Calculations on Cs3CmSb2O6 [P-3m1] with r2SCAN yield an energy above the hull (EAH) of 0.0 meV atom⁻¹, an E_coh of 4.40 eV per atom, a ρ_calc of 5.94 g/cm3, a net magnetic moment of 0.00 μB per formula unit and a DFT+SOC formation energy of -2.057 eV per atom.
Calculations on La2WTe6O18 [P3c1] with r2SCAN+rVV10 yield an energy above the hull (EAH) of 3 meV atom⁻¹, an E_coh of 4.96 eV per atom, a ρ_calc of 6.25 g/cm3 and a DFT+SOC formation energy of -1.868 eV per atom.
With r2SCAN+rVV10, we obtain for BiScCl6 [C2] an energy above the hull (EAH) of 15 meV atom⁻¹, an E_coh of 3.68 eV per atom, a ρ_calc of 3.42 g/cm3 and a DFT+SOC formation energy of -1.800 eV per atom.
With r2SCAN+rVV10, we obtain for CsCp (C5H5Cs) [Pnma] an energy above the hull (EAH) of 49 meV atom⁻¹, an E_coh of 4.78 eV per atom and a ρ_calc of 2.45 g/cm3.